DFT results

r²SCAN+SOC gives ZrTiAu2Al2 (C2/m) a volume of the unit cell of 207.2 Å³ and a number of formula units Z of 2.